Simulation summary

* Fm-3m BaS(100) on P-3m1 CaO2H2(0001): r²SCAN+rVV10 with HSE06 band edges ΔE$_{v}$ (BaS relative to CaO$_{2}$H$_{2}$) 2.48 eV, ΔE$_{c}$ (BaS relative to CaO$_{2}$H$_{2}$) -0.60 eV
* trigonal HfS$_{2}$(0001)/orthorhombic V$_{2}$MoO$_{8}$(010): r²SCAN+rVV10 with HSE06 band edges ΔE$_{v}$ (HfS$_{2}$ relative to V$_{2}$MoO$_{8}$) 1.10 eV, ΔE$_{c}$ (HfS$_{2}$ relative to V$_{2}$MoO$_{8}$) 1.00 eV
* rhombohedral RbErO$_{2}$(0001)/cubic MgO(100): r²SCAN+rVV10 with HSE06 band edges (remark: 4f levels left out) ΔE$_{v}$ (RbErO$_{2}$ relative to MgO) 3.86 eV, ΔE$_{c}$ (RbErO$_{2}$ relative to MgO) 2.26 eV
* orthorhombic CaBr$_{2}$(100)/cubic InP(110), fit 3: r²SCAN+rVV10 with HSE06 band edges ΔE$_{v}$ (CaBr$_{2}$ relative to InP) -2.03 eV, ΔE$_{c}$ (CaBr$_{2}$ relative to InP) 2.47 eV
* Pnma CaZrO3(100) on P-4m2 InGaSb2(100) [zincblende (110)]: r²SCAN+rVV10 with HSE06 band edges ΔE$_{v}$ (CaZrO$_{3}$ relative to InGaSb$_{2}$) -3.79 eV, ΔE$_{c}$ (CaZrO$_{3}$ relative to InGaSb$_{2}$) 1.73 eV
* cubic SrO(100)/SiC(110) (F-43m): r²SCAN+rVV10 with HSE06 band edges ΔE$_{v}$ (SrO relative to SiC) -0.221 eV, ΔE$_{c}$ (SrO relative to SiC) 2.33 eV
* cubic SrTiO$_{3}$(100)/cubic GeTe(100): r²SCAN+rVV10 with HSE06 band edges ΔE$_{v}$ (SrTiO$_{3}$ relative to GeTe) -2.39 eV, ΔE$_{c}$ (SrTiO$_{3}$ relative to GeTe) 0.66 eV
* rhombohedral Ba$_{2}$NF(10-14)/orthorhombic SiS$_{2}$(010): r²SCAN+rVV10 with HSE06 band edges ΔE$_{v}$ (Ba$_{2}$NF relative to SiS$_{2}$) 2.90 eV, ΔE$_{c}$ (Ba$_{2}$NF relative to SiS$_{2}$) 0.86 eV
* Pnma SrIn2O4(100) on Fm-3m Li2O(111): r²SCAN+rVV10 with HSE06 band edges ΔE$_{v}$ (SrIn$_{2}$O$_{4}$ relative to Li$_{2}$O) -0.741 eV, ΔE$_{c}$ (SrIn$_{2}$O$_{4}$ relative to Li$_{2}$O) -3.92 eV
* tetragonal AgInS$_{2}$(101)/monoclinic Zn$_{3}$Mo$_{2}$O$_{9}$(001): r²SCAN+rVV10 with HSE06 band edges ΔE$_{v}$ (AgInS$_{2}$ relative to Zn$_{3}$Mo$_{2}$O$_{9}$) 1.95 eV, ΔE$_{c}$ (AgInS$_{2}$ relative to Zn$_{3}$Mo$_{2}$O$_{9}$) -1.00 eV
* tetragonal AlGaAs$_{2}$(112) [zincblende (110)]/cubic Ge(110), fit 2: r²SCAN+rVV10 (remark: not checked against measurements) ΔE$_{v}$ (AlGaAs$_{2}$ relative to Ge) -0.83 eV, ΔE$_{c}$ (AlGaAs$_{2}$ relative to Ge) 0.17 eV
* orthorhombic Ba$_{3}$GeO(010)/SiO$_{2}$(001) (I-42d): r²SCAN+rVV10 with HSE06 band edges ΔE$_{v}$ (Ba$_{3}$GeO relative to SiO$_{2}$) 6.27 eV, ΔE$_{c}$ (Ba$_{3}$GeO relative to SiO$_{2}$) -0.97 eV
* trigonal Mg$_{3}$Nb$_{6}$O$_{11}$(11-20)/tetragonal CuGaS$_{2}$(110): r²SCAN+rVV10 with HSE06 band edges ΔE$_{v}$ (Mg$_{3}$Nb$_{6}$O$_{11}$ relative to CuGaS$_{2}$) 0.128 eV, ΔE$_{c}$ (Mg$_{3}$Nb$_{6}$O$_{11}$ relative to CuGaS$_{2}$) -0.874 eV
* I-42d CuInTe2(110) on I-42d CuGaTe2(110): r²SCAN+rVV10 with HSE06 band edges ΔE$_{v}$ (CuInTe$_{2}$ relative to CuGaTe$_{2}$) -0.0253 eV, ΔE$_{c}$ (CuInTe$_{2}$ relative to CuGaTe$_{2}$) -0.394 eV
* rhombohedral Ga$_{2}$O$_{3}$(10-11)/cubic Ca$_{3}$SnO(100): r²SCAN+rVV10 with HSE06 band edges ΔE$_{v}$ (Ga$_{2}$O$_{3}$ relative to Ca$_{3}$SnO) -4.74 eV, ΔE$_{c}$ (Ga$_{2}$O$_{3}$ relative to Ca$_{3}$SnO) -0.35 eV
* cubic CaF$_{2}$(111)/trigonal La$_{2}$O$_{3}$(0001): r²SCAN+rVV10 with HSE06 band edges ΔE$_{v}$ (CaF$_{2}$ relative to La$_{2}$O$_{3}$) -2.53 eV, ΔE$_{c}$ (CaF$_{2}$ relative to La$_{2}$O$_{3}$) 1.69 eV
* cubic BP(111)B/SiC(111)A (F-43m), fit 4: HSE06 (remark: not checked against measurements) ΔE$_{v}$ (BP relative to SiC) 1.25 eV, ΔE$_{c}$ (BP relative to SiC) 0.98 eV
* F-43m ZnTe(110) on P4/nmm AcOCl(001), fit 2: r²SCAN+rVV10 with HSE06 band edges ΔE$_{v}$ (ZnTe relative to AcOCl) 2.70 eV, ΔE$_{c}$ (ZnTe relative to AcOCl) -0.962 eV
* I-42d AgInSe2(110) on F-43m CuI(110): r²SCAN+rVV10 (remark: not checked against measurements) ΔE$_{v}$ (AgInSe$_{2}$ relative to CuI) -0.75 eV, ΔE$_{c}$ (AgInSe$_{2}$ relative to CuI) -1.94 eV
* tetragonal ZnGa$_{2}$Te$_{4}$(100)/tetragonal AgGaS$_{2}$(101): r²SCAN+rVV10 with HSE06 band edges ΔE$_{v}$ (ZnGa$_{2}$Te$_{4}$ relative to AgGaS$_{2}$) -0.14 eV, ΔE$_{c}$ (ZnGa$_{2}$Te$_{4}$ relative to AgGaS$_{2}$) -0.88 eV
* Pnma InSbS3(001) on I4/mmm Sr4As2O(001): r²SCAN+rVV10 with HSE06 band edges ΔE$_{v}$ (InSbS$_{3}$ relative to Sr$_{4}$As$_{2}$O) -1.76 eV, ΔE$_{c}$ (InSbS$_{3}$ relative to Sr$_{4}$As$_{2}$O) -1.35 eV
* rhombohedral Al$_{4}$C$_{3}$(0001)/rhombohedral YOF(0001): r²SCAN+rVV10 with HSE06 band edges ΔE$_{v}$ (Al$_{4}$C$_{3}$ relative to YOF) 3.80 eV, ΔE$_{c}$ (Al$_{4}$C$_{3}$ relative to YOF) -0.72 eV
* tetragonal InGaSb$_{2}$(100) [zincblende (110)]/tetragonal Si$_{3}$Ge(112) [diamond structure (110)]: r²SCAN+rVV10 with HSE06 band edges ΔE$_{v}$ (InGaSb$_{2}$ relative to Si$_{3}$Ge) 0.15 eV, ΔE$_{c}$ (InGaSb$_{2}$ relative to Si$_{3}$Ge) -0.56 eV
* cubic BaF$_{2}$(110)/tetragonal ScVO$_{4}$(100): r²SCAN+rVV10 with HSE06 band edges ΔE$_{v}$ (BaF$_{2}$ relative to ScVO$_{4}$) -1.71 eV, ΔE$_{c}$ (BaF$_{2}$ relative to ScVO$_{4}$) 2.99 eV
* trigonal Pr$_{2}$O$_{2}$S(0001)/rhombohedral Al$_{2}$O$_{3}$(0001): r²SCAN+rVV10 with HSE06 band edges (remark: 4f levels left out) ΔE$_{v}$ (Pr$_{2}$O$_{2}$S relative to Al$_{2}$O$_{3}$) 1.30 eV, ΔE$_{c}$ (Pr$_{2}$O$_{2}$S relative to Al$_{2}$O$_{3}$) -3.02 eV
* Fm-3m CaS(100) on I4/mcm AgAuF4(100): r²SCAN+rVV10 with HSE06 band edges ΔE$_{v}$ (CaS relative to AgAuF$_{4}$) 1.39 eV, ΔE$_{c}$ (CaS relative to AgAuF$_{4}$) 2.48 eV
* orthorhombic SrSi$_{6}$N$_{8}$(010)/trigonal SiO$_{2}$(10-10): r²SCAN+rVV10 with HSE06 band edges ΔE$_{v}$ (SrSi$_{6}$N$_{8}$ relative to SiO$_{2}$) 2.18 eV, ΔE$_{c}$ (SrSi$_{6}$N$_{8}$ relative to SiO$_{2}$) -1.24 eV
* P4/nmm WO3(001) on Pbcm TlF(100): r²SCAN+rVV10 with HSE06 band edges ΔE$_{v}$ (WO$_{3}$ relative to TlF) -1.96 eV, ΔE$_{c}$ (WO$_{3}$ relative to TlF) -3.80 eV
* orthorhombic GeSe(100)/rhombohedral NaYS$_{2}$(0001): r²SCAN+rVV10 with HSE06 band edges ΔE$_{v}$ (GeSe relative to NaYS$_{2}$) -0.294 eV, ΔE$_{c}$ (GeSe relative to NaYS$_{2}$) -2.14 eV
* C2/c Bi2Se3O10(100) on Pnma MoO3(100): r²SCAN+rVV10 with HSE06 band edges ΔE$_{v}$ (Bi$_{2}$Se$_{3}$O$_{10}$ relative to MoO$_{3}$) 0.273 eV, ΔE$_{c}$ (Bi$_{2}$Se$_{3}$O$_{10}$ relative to MoO$_{3}$) 1.76 eV
* cubic PbS(110)/monoclinic InTaO$_{4}$(110), fit 2: r²SCAN+rVV10 with HSE06 band edges ΔE$_{v}$ (PbS relative to InTaO$_{4}$) 3.15 eV, ΔE$_{c}$ (PbS relative to InTaO$_{4}$) -1.77 eV
* P63mc CdS(11-20) on Pnma BiCuS2(001): r²SCAN+rVV10 with HSE06 band edges ΔE$_{v}$ (CdS relative to BiCuS$_{2}$) -0.72 eV